First-principles data

When AlCuSSe [I2₁2₁2₁, No. 24] is calculated with r2SCAN, the vibrational entropy (50 K) is 13.2 J/(mol K), the vibrational entropy (100 K) is 40.0 J/(mol K), the vibrational entropy (200 K) is 86.0 J/(mol K), the vibrational entropy (298 K) is 119.6 J/(mol K), the vibrational entropy (600 K) is 185.2 J/(mol K) and the vibrational entropy (1000 K) is 235.2 J/(mol K).
When HfSeTe [C2/m, No. 12] is calculated with r2SCAN+rVV10, the vibrational entropy (50 K) is 18.6 J/(mol K), the vibrational entropy (100 K) is 49.8 J/(mol K), the vibrational entropy (200 K) is 94.2 J/(mol K), the vibrational entropy (298 K) is 122.7 J/(mol K), the vibrational entropy (600 K) is 174.0 J/(mol K) and the vibrational entropy (1000 K) is 212.1 J/(mol K).
When AcIS [R3̄m, No. 166] is calculated with r2SCAN+rVV10, the vibrational entropy (50 K) is 25.2 J/(mol K), the vibrational entropy (100 K) is 57.3 J/(mol K), the vibrational entropy (200 K) is 100.8 J/(mol K), the vibrational entropy (298 K) is 129.0 J/(mol K), the vibrational entropy (600 K) is 180.0 J/(mol K) and the vibrational entropy (1000 K) is 218.1 J/(mol K).
When N₂Sr₂Zn [I4/mmm, No. 139] is calculated with r2SCAN, the vibrational entropy (50 K) is 12.0 J/(mol K), the vibrational entropy (100 K) is 44.5 J/(mol K), the vibrational entropy (200 K) is 100.5 J/(mol K), the vibrational entropy (298 K) is 141.5 J/(mol K), the vibrational entropy (600 K) is 221.5 J/(mol K) and the vibrational entropy (1000 K) is 283.5 J/(mol K).